First-principles data

Stillinger-Weber (force field) gives Zn2Hg4S3Te3 [P3m1] a volume of the conventional unit cell (12 atoms) of 320.8 Å³. DFT (r2SCAN) predicts that Cu9Mg2Zr [R-3m, #166] has a volume of the unit cell (hexagonal axes, Z = 3) of 495.0 Å³ and a volume per atom of 13.75 Å³. MACE-MPA-0 (machine-learned potential) predicts that Al6Cu5Ir [Pmmm, #47] has a unit cell volume of 159.1 Å³ and a number of atoms in the cell of 12. r²SCAN+rVV10 predicts that C7H13EuN2O12 [P-1] has a cell volume V of 1264 Å³, a number of atoms in the cell of 140 and a volume per atom of 9.030 Å³. DFT (PBE) gives AsLaTe3 [P2_1/m, #11] a conventional cell volume (Z = 2) of 312.2 Å³. MS1 predicts that AsRu2SiSr [I4mm, #107] has a unit cell volume (Z = 2) of 186.6 Å³ and a volume per atom of 18.66 Å³. DFT (r2SCAN) predicts that chromium mononitride (CrN) [F-43m, #216] has a unit cell volume of 84.64 Å³, a number of atoms in the cell of 8 and a volume per atom of 10.58 Å³. r²SCAN+rVV10 predicts that AgBa2Bi [Fm-3m, #225] has a cell volume (Z = 4) of 581.4 Å³. DFT (r2SCAN) predicts that Cd5Hg2S4Se6Zn3 [Cm, #8] has a volume of the unit cell (40 atoms) of 1027 Å³. r²SCAN+U gives Ge8Ni8O48SeTe7 [P312, #149] a cell volume V (Z = 1) of 756.0 Å³. DFT (r2SCAN) predicts that HfP2Sc [R-3m, #166] has a cell volume V (hexagonal axes) of 218.8 Å³ and a number of formula units Z of 3. DFT (r2SCAN) predicts that BaPdSi3 [I4mm, #107] has a unit cell volume (10 atoms) of 199.5 Å³ and a volume per atom of 19.95 Å³. DFT (r2SCAN) gives Al2InLi3S6 [I-4, #82] a cell volume (48 atoms) of 997.3 Å³. GFN1-xTB (tight binding) predicts that AlAs2B3N2 [P3m1, #156] has a cell volume V (Z = 1) of 88.62 Å³ and a volume per atom of 11.08 Å³. DFT (r2SCAN) gives TaOsP [Pnma] a unit cell volume (12 atoms) of 170.0 Å³. DFT (r2SCAN) gives Ni2O8PSb [Imm2, #44] a cell volume (24 atoms) of 225.6 Å³.